First-principles data

ScIrSi in Pnma by HSE06 + SOC → intrinsic S_cc(300 K) 52 μV/K, intrinsic S_cc(600 K) 73 μV/K, intrinsic S_cc(900 K) 79 μV/K